Calculated properties

With MACE-MPA-0 (machine-learned potential), we obtain for Pt5Cd (No. 123) a single-crystal elastic constant C44 of 74.53 GPa, a Voigt-Reuss-Hill Poisson ratio ν_VRH of 0.377, a speed of sound (longitudinal, polycrystalline) of 3.908 km/s, a polycrystalline transverse sound velocity of 1.738 km/s and a Debye temperature from elastic wave velocities of 230.7 K.
With DFT (PBEsol), we obtain for TiCo4Cu (F-43m) a single-crystal elastic constant C44 of 96.60 GPa, a highest spin moment of any atom of 1.084 Bohr magnetons, a Voigt-Reuss-Hill Poisson ratio ν_VRH of 0.315, a speed of sound (longitudinal, polycrystalline) of 6.112 km/s, a polycrystalline transverse sound velocity of 3.174 km/s and a Debye temperature from elastic wave velocities of 469.2 K.
With PET-OMat-S (machine-learned potential), we obtain for MoCoNi2 (No. 139) a single-crystal elastic constant C44 of 144.9 GPa, a Voigt-Reuss-Hill Poisson ratio ν_VRH of 0.298, a speed of sound (longitudinal, polycrystalline) of 6.177 km/s, a polycrystalline transverse sound velocity of 3.316 km/s and a Debye temperature from elastic wave velocities of 485.5 K.
Calculations on TiTa2Al4 (No. 139) with DFT (PBEsol) yield a single-crystal elastic constant C44 of 90.98 GPa, a Voigt-Reuss-Hill Poisson ratio ν_VRH of 0.231, a speed of sound (longitudinal, polycrystalline) of 5.942 km/s, a polycrystalline transverse sound velocity of 3.515 km/s and a Debye temperature from elastic wave velocities of 452.5 K.
Calculations on LaCuAl5 (P4/mmm) with PET-OMAD-S (machine-learned potential) yield a single-crystal elastic constant C44 of 33.12 GPa, a Voigt-Reuss-Hill Poisson ratio ν_VRH of 0.290, a speed of sound (longitudinal, polycrystalline) of 5.386 km/s, a polycrystalline transverse sound velocity of 2.929 km/s and a Debye temperature from elastic wave velocities of 367.0 K.
With DFT (PBEsol), we obtain for Y2AuMg (No. 225) (on the lattice of Y2AuZn) a single-crystal elastic constant C44 of 46.20 GPa, a Voigt-Reuss-Hill Poisson ratio ν_VRH of 0.345, a speed of sound (longitudinal, polycrystalline) of 4.203 km/s, a polycrystalline transverse sound velocity of 2.047 km/s and a Debye temperature from elastic wave velocities of 243.8 K.
With SevenNet-0 (machine-learned potential), we obtain for CoCuIn3 (No. 156) a single-crystal elastic constant C44 of 20.68 GPa, a Voigt-Reuss-Hill Poisson ratio ν_VRH of 0.401, a speed of sound (longitudinal, polycrystalline) of 3.779 km/s, a polycrystalline transverse sound velocity of 1.538 km/s and a Debye temperature from elastic wave velocities of 195.6 K.
With PET-OMat-S+D3(BJ) (machine-learned potential), we obtain for RbZnP (No. 194) a single-crystal elastic constant C44 of 14.65 GPa, a Voigt-Reuss-Hill Poisson ratio ν_VRH of 0.236, a speed of sound (longitudinal, polycrystalline) of 4.248 km/s, a polycrystalline transverse sound velocity of 2.497 km/s and a Debye temperature from elastic wave velocities of 278.9 K.
Calculations on ErZrCo2 (P4/mmm) with MACE-MPA-0 (machine-learned potential) yield a single-crystal elastic constant C44 of 37.67 GPa, a Voigt-Reuss-Hill Poisson ratio ν_VRH of 0.319, a speed of sound (longitudinal, polycrystalline) of 4.297 km/s, a polycrystalline transverse sound velocity of 2.215 km/s and a Debye temperature from elastic wave velocities of 286.1 K.
Calculations on Cs2MgSnS4 (No. 121) with MACE-MPA-0 (machine-learned potential) yield a single-crystal elastic constant C44 of 6.90 GPa, a Voigt-Reuss-Hill Poisson ratio ν_VRH of 0.264, a speed of sound (longitudinal, polycrystalline) of 2.990 km/s, a polycrystalline transverse sound velocity of 1.693 km/s and a Debye temperature from elastic wave velocities of 177.1 K.
With PET-OMat-S (machine-learned potential), we obtain for MgCd3ZnTe5 (No. 160) a single-crystal elastic constant C44 of 11.59 GPa, a Voigt-Reuss-Hill Poisson ratio ν_VRH of 0.331, a speed of sound (longitudinal, polycrystalline) of 3.222 km/s, a polycrystalline transverse sound velocity of 1.618 km/s and a Debye temperature from elastic wave velocities of 165.8 K.
Calculations on CaGeTe2 (No. 123) with PET-OMAD-S (machine-learned potential) yield a single-crystal elastic constant C44 of 13.99 GPa, a Voigt-Reuss-Hill Poisson ratio ν_VRH of 0.234, a speed of sound (longitudinal, polycrystalline) of 3.738 km/s, a polycrystalline transverse sound velocity of 2.203 km/s and a Debye temperature from elastic wave velocities of 237.6 K.
With DFT (PBEsol), we obtain for In5Ga2Sb7 (No. 160) a single-crystal elastic constant C44 of 19.40 GPa, a Voigt-Reuss-Hill Poisson ratio ν_VRH of 0.293, a Vickers hardness (empirical model) of 3.214 GPa, a speed of sound (longitudinal, polycrystalline) of 3.589 km/s, a polycrystalline transverse sound velocity of 1.942 km/s and a Debye temperature from elastic wave velocities of 201.4 K.
Calculations on HfNb3Mo3Al (No. 146) with MACE-MPA-0 (machine-learned potential) yield a single-crystal elastic constant C44 of 82.97 GPa, a Voigt-Reuss-Hill Poisson ratio ν_VRH of 0.345, a speed of sound (longitudinal, polycrystalline) of 5.241 km/s, a polycrystalline transverse sound velocity of 2.551 km/s and a Debye temperature from elastic wave velocities of 330.3 K.
Calculations on TaNbMo2C2 (No. 156) with MACE-MPA-0 (machine-learned potential) yield a single-crystal elastic constant C44 of 82.13 GPa, a Voigt-Reuss-Hill Poisson ratio ν_VRH of 0.333, a speed of sound (longitudinal, polycrystalline) of 6.299 km/s, a polycrystalline transverse sound velocity of 3.154 km/s and a Debye temperature from elastic wave velocities of 447.7 K.
With MACE-MPA-0 (machine-learned potential), we obtain for Zr3Co2Cu3 (No. 189) a single-crystal elastic constant C44 of 52.75 GPa, a Voigt-Reuss-Hill Poisson ratio ν_VRH of 0.336, a speed of sound (longitudinal, polycrystalline) of 5.139 km/s, a polycrystalline transverse sound velocity of 2.554 km/s and a Debye temperature from elastic wave velocities of 338.7 K.
Calculations on EuLaZn3In (No. 156) with MACE-MPA-0 (machine-learned potential) yield a single-crystal elastic constant C44 of 27.43 GPa, a Voigt-Reuss-Hill Poisson ratio ν_VRH of 0.230, a speed of sound (longitudinal, polycrystalline) of 3.324 km/s, a polycrystalline transverse sound velocity of 1.968 km/s and a Debye temperature from elastic wave velocities of 223.5 K.
With MACE-MPA-0 (machine-learned potential), we obtain for MnFe4Ni5 (No. 83) a single-crystal elastic constant C44 of 122.7 GPa, a Voigt-Reuss-Hill Poisson ratio ν_VRH of 0.277, a speed of sound (longitudinal, polycrystalline) of 5.905 km/s, a polycrystalline transverse sound velocity of 3.282 km/s and a Debye temperature from elastic wave velocities of 482.8 K.
With SevenNet-l3i5+D3(BJ) (machine-learned potential), we obtain for Sr3Bi2O4Te2 (No. 166) a single-crystal elastic constant C44 of 23.52 GPa, a Voigt-Reuss-Hill Poisson ratio ν_VRH of 0.335, a speed of sound (longitudinal, polycrystalline) of 3.713 km/s, a polycrystalline transverse sound velocity of 1.848 km/s and a Debye temperature from elastic wave velocities of 222.4 K.
Calculations on ZnZr2Sn (No. 139) with MACE-MPA-0 (machine-learned potential) yield a single-crystal elastic constant C44 of 68.19 GPa, a Voigt-Reuss-Hill Poisson ratio ν_VRH of 0.338, a speed of sound (longitudinal, polycrystalline) of 4.292 km/s, a polycrystalline transverse sound velocity of 2.125 km/s and a Debye temperature from elastic wave velocities of 260.1 K.
With MACE-MPA-0 (machine-learned potential), we obtain for Y2IrNiB2N2 (No. 115) a single-crystal elastic constant C44 of 86.45 GPa, a Voigt-Reuss-Hill Poisson ratio ν_VRH of 0.290, a speed of sound (longitudinal, polycrystalline) of 6.145 km/s, a polycrystalline transverse sound velocity of 3.341 km/s and a Debye temperature from elastic wave velocities of 484.1 K.
Calculations on MgCd2STe2 (P3m1) with PET-MAD-S 1.6 (machine-learned potential) yield a single-crystal elastic constant C44 of 13.29 GPa, a Voigt-Reuss-Hill Poisson ratio ν_VRH of 0.338, a speed of sound (longitudinal, polycrystalline) of 3.600 km/s, a polycrystalline transverse sound velocity of 1.782 km/s and a Debye temperature from elastic wave velocities of 189.8 K.
With PET-MAD-S 1.6 (machine-learned potential), we obtain for Pb5CdS6 (No. 164) a single-crystal elastic constant C44 of 33.74 GPa, a Voigt-Reuss-Hill Poisson ratio ν_VRH of 0.328, a speed of sound (longitudinal, polycrystalline) of 3.520 km/s, a polycrystalline transverse sound velocity of 1.783 km/s and a Debye temperature from elastic wave velocities of 201.9 K.
Calculations on LuInO3 (R3c) with HSE06 hybrid DFT yield a single-crystal elastic constant C44 of 69.41 GPa, a Voigt-Reuss-Hill Poisson ratio ν_VRH of 0.319, a speed of sound (longitudinal, polycrystalline) of 5.515 km/s, a polycrystalline transverse sound velocity of 2.846 km/s and a Debye temperature from elastic wave velocities of 401.1 K.
With SevenNet-0 (machine-learned potential), we obtain for Cu2TlAlSe4 (No. 121) a single-crystal elastic constant C44 of 21.17 GPa, a Voigt-Reuss-Hill Poisson ratio ν_VRH of 0.372, a speed of sound (longitudinal, polycrystalline) of 3.549 km/s, a polycrystalline transverse sound velocity of 1.601 km/s and a Debye temperature from elastic wave velocities of 184.9 K.
Calculations on chalcopyrite AgAlTe2 with PET-OMat-S (machine-learned potential) yield a single-crystal elastic constant C44 of 21.78 GPa, a Voigt-Reuss-Hill Poisson ratio ν_VRH of 0.330, a speed of sound (longitudinal, polycrystalline) of 3.522 km/s, a polycrystalline transverse sound velocity of 1.774 km/s and a Debye temperature from elastic wave velocities of 187.6 K.
With SevenNet-l3i5 (machine-learned potential), we obtain for Co2Mn3O8 (No. 186) (remark: not the ground state) a single-crystal elastic constant C44 of 26.83 GPa, a frequency of the highest optical mode at Γ in the computed cell of 627.9 cm^-1, a Voigt-Reuss-Hill Poisson ratio ν_VRH of 0.349, a speed of sound (longitudinal, polycrystalline) of 5.950 km/s, a polycrystalline transverse sound velocity of 2.867 km/s and a Debye temperature from elastic wave velocities of 435.7 K.
With PET-OMat-S (machine-learned potential), we obtain for Hf3Zr2O10 (No. 166) a single-crystal elastic constant C44 of 171.3 GPa, a Voigt-Reuss-Hill Poisson ratio ν_VRH of 0.299, a speed of sound (longitudinal, polycrystalline) of 6.610 km/s, a polycrystalline transverse sound velocity of 3.537 km/s and a Debye temperature from elastic wave velocities of 529.1 K.
With PET-OMAD-S (machine-learned potential), we obtain for LuSeH (P-6m2) a single-crystal elastic constant C44 of 54.77 GPa, a Voigt-Reuss-Hill Poisson ratio ν_VRH of 0.272, a speed of sound (longitudinal, polycrystalline) of 4.088 km/s, a polycrystalline transverse sound velocity of 2.288 km/s and a Debye temperature from elastic wave velocities of 307.3 K.
Calculations on Ag4Ni5 (No. 139) with MACE-MPA-0 (machine-learned potential) yield a single-crystal elastic constant C44 of 59.15 GPa, a Voigt-Reuss-Hill Poisson ratio ν_VRH of 0.351, a speed of sound (longitudinal, polycrystalline) of 4.178 km/s, a polycrystalline transverse sound velocity of 2.002 km/s and a Debye temperature from elastic wave velocities of 277.6 K.
Calculations on Ta2W2Cu (I4/mmm) with MACE-MPA-0 (machine-learned potential) yield a single-crystal elastic constant C44 of 84.62 GPa, a Voigt-Reuss-Hill Poisson ratio ν_VRH of 0.345, a speed of sound (longitudinal, polycrystalline) of 4.567 km/s, a polycrystalline transverse sound velocity of 2.222 km/s and a Debye temperature from elastic wave velocities of 293.2 K.
With DFT (PBEsol), we obtain for ScZrMn4 (F-43m) a single-crystal elastic constant C44 of 27.45 GPa, a highest spin moment of any atom of 0.529 Bohr magnetons, a Voigt-Reuss-Hill Poisson ratio ν_VRH of 0.425, a speed of sound (longitudinal, polycrystalline) of 5.688 km/s, a polycrystalline transverse sound velocity of 2.055 km/s and a Debye temperature from elastic wave velocities of 291.3 K.